CrB-type HfPt by HSE06 hybrid DFT -> unit cell volume 149.1 Å³, number of formula units Z 4
BrCl3CsMgRb (I4mm) by r2SCAN meta-GGA -> volume of the unit cell 441.1 Å³, number of atoms in the cell 14, volume per atom 31.51 Å³
Cl5In2Sc (C2/c) by r2SCAN+rVV10 -> unit-cell volume 850.9 Å³, number of atoms in the cell 32
BaFeO3 (R-3m) by r2SCAN+U -> volume of the unit cell (hexagonal axes) 602.6 Å³, number of formula units Z 9, volume per atom 13.39 Å³